Simulation summary

With r2SCAN+rVV10, we obtain for NbGe₂ (101̄1) grown on ferroelectric orthorhombic ZrO₂ (100) a d_min (film–substrate) of 2.03 Å and an interface dipole potential of -0.238 eV.
Calculations on AuSn (0001) grown on MgBr₂ (0001) with r2SCAN+rVV10 yield a d_min (film–substrate) of 3.01 Å.
Calculations on Au (110) grown on KPrTe₂ (101̄4) with r2SCAN+rVV10 yield a d_min (film–substrate) of 2.71 Å and an interface dipole potential of 1.36 eV.
Calculations on Pt (100) grown on Bi₂TeO₅ (100) with r2SCAN+rVV10 yield a d_min (film–substrate) of 2.06 Å and an interface dipole potential of 1.31 eV.
Calculations on TiB (210) grown on BAs (110), fit 2 with r2SCAN+rVV10 yield a d_min (film–substrate) of 1.65 Å and an interface dipole potential of -0.511 eV.
Calculations on Ta₂Te₃ (201̄) grown on La₂Si₂O₇ (001) with r2SCAN+rVV10 yield a d_min (film–substrate) of 2.70 Å and an interface dipole potential of -0.80 eV.
Calculations on I-42d CuAlTe2(001) on P4/nmm SnO(001) with r2SCAN+rVV10 yield a d_min (film–substrate) of 3.90 Å.
With r2SCAN+rVV10, we obtain for NbP (101) grown on CaP (101̄0) a d_min (film–substrate) of 2.17 Å and an interface dipole potential of 1.99 eV.
Calculations on CuAl (112̄) grown on tetragonal HfO₂ (100) with r2SCAN+rVV10 yield a d_min (film–substrate) of 1.82 Å and an interface dipole potential of 1.77 eV.
With r2SCAN+rVV10, we obtain for Ag (111) grown on TeO₃ (0001) a d_min (film–substrate) of 2.23 Å and an interface dipole potential of -3.46 eV.
With r2SCAN+rVV10, we obtain for CrO₂ (100) grown on TiO₂ (100) (P4₂/mnm) a d_min (film–substrate) of 1.92 Å and an interface dipole potential of -0.76 eV.
With r2SCAN+rVV10, we obtain for ZrSi₂ (010) grown on AlInAs₂ (001) [zincblende (100)] a d_min (film–substrate) of 2.79 Å.
Calculations on HoHg (100) grown on HfO₂ (010) (Pbca) with r2SCAN+rVV10 yield a d_min (film–substrate) of 2.23 Å and an interface dipole potential of -0.22 eV.
Calculations on Pt (100) grown on NbAs (001), fit 2 with r2SCAN+rVV10 yield a d_min (film–substrate) of 2.48 Å.
Calculations on Ni₃N (0001) grown on Sr₂TiO₄ (001) with r2SCAN+rVV10 yield a d_min (film–substrate) of 1.96 Å and an interface dipole potential of 3.56 eV.
With r2SCAN+rVV10, we obtain for Sn (110) grown on KZnF₃ (100) a d_min (film–substrate) of 2.40 Å and an interface dipole potential of -0.477 eV.